Calculated properties

| Compound | Space group | Method | Remark | Result |
|---|---|---|---|---|
| Si2GeSn | P3m1 | GFN1-xTB (tight binding) | - | volume of the conventional unit cell 98.18 Å³; number of formula units Z 1 |
| AuCNS | R3m | DFT-r2SCAN | - | volume of the conventional unit cell (hexagonal axes, Z = 3) 254.5 Å³ |
| WSSe | Cm | MACE-MPA-0+D3(BJ) (machine-learned potential) | - | volume of the conventional unit cell (12 atoms) 228.2 Å³; volume per atom 19.02 Å³ |
| Zn3TiRh4 | P4/mmm | BEEF-vdW | - | volume of the conventional unit cell (8 atoms) 113.3 Å³ |
| HfNiGe | P63mc | DFT (LDA) | - | volume of the conventional unit cell 89.35 Å³; number of atoms in the cell 6; volume per atom 14.89 Å³ |
| Zr3CN | R-3 | DFT-PBEsol | - | volume of the conventional unit cell (hexagonal axes, Z = 6) 437.8 Å³; volume per atom 14.59 Å³ |
| Na2BaSiO4 | P2_1/m | DFT-r2SCAN | - | volume of the conventional unit cell 230.9 Å³; number of atoms in the cell 16; volume per atom 14.43 Å³ |
| TaVW2 | P2/m | DFT-HSE06 | - | volume of the conventional unit cell 62.60 Å³; number of formula units Z 1 |
| HfFeIr6 intermetallic | Fm-3m | SevenNet-0 (machine-learned potential) | not the ground state | volume of the conventional unit cell 472.4 Å³; number of atoms in the cell 32 |
| Co3S4 | Fd-3m | r2SCAN+D3 | - | volume of the conventional unit cell 828.2 Å³; number of atoms in the cell 56; volume per atom 14.79 Å³ |
| Ho4Gd8Fe2Hg3 intermetallic | I4/mmm | PBE+U | - | volume of the conventional unit cell (34 atoms) 937.4 Å³ |
| Cu2Al2Se2TeS | P1 | DFT-PBEsol | - | volume of the conventional unit cell 173.8 Å³; number of formula units Z 1 |
| CrB-type YGe | Cmcm | DFT-PBE | - | volume of the conventional unit cell (8 atoms) 182.9 Å³ |
| YGaAl2O6 (yttrium gallium aluminum oxide) | R3 | revPBE | - | volume of the conventional unit cell (hexagonal axes, 30 atoms) 317.9 Å³ |
| CuFeSe2 | P3m1 | MACE-MPA-0 (machine-learned potential) | - | volume of the conventional unit cell 85.68 Å³; number of atoms in the cell 4; volume per atom 21.42 Å³ |
| Pb5SnTe6 | C2/m | DFT-PBEsol | - | volume of the conventional unit cell 793.6 Å³; number of atoms in the cell 24 |
| FeRuP2 (iron ruthenium phosphide) | Imm2 | DFT-r2SCAN | - | volume of the conventional unit cell 100.9 Å³; number of atoms in the cell 8 |
| Sc3Ru2Ir intermetallic | P4/mmm | DFT-r2SCAN | - | volume of the conventional unit cell (6 atoms) 98.52 Å³; volume per atom 16.42 Å³ |
| AgTlSiSe4 | I-4 | PET-OMAD-S (machine-learned potential) | - | volume of the conventional unit cell 353.1 Å³; number of atoms in the cell 14 |
| Ba5Te3I3 | C2/m | DFT-r2SCAN | - | volume of the conventional unit cell 1035 Å³; number of formula units Z 2; volume per atom 47.05 Å³ |
| TiSiRu2 | P4/mmm | DFT-PBEsol | - | volume of the conventional unit cell (Z = 1) 52.30 Å³; volume per atom 13.07 Å³ |
| Li2AgAs (lithium silver arsenide) | Cmcm | r2SCAN+rVV10 | - | volume of the conventional unit cell (Z = 4) 279.2 Å³ |
| GaBAs2 | P-4m2 | TPSS | - | volume of the conventional unit cell (Z = 1) 72.96 Å³ |
| LiB28N28 | P2/m | r2SCAN+rVV10 | - | volume of the conventional unit cell 495.9 Å³; number of formula units Z 1 |